Calculated properties

[r2SCAN] amorphous SiO2/HfO2 with a mixed-oxide dipole layer (50% La, 50% Y) (remark: a learned potential made the glass): thickness increase = 2.78 angstrom, ΔE per cation vs. crystalline oxide = -0.273 eV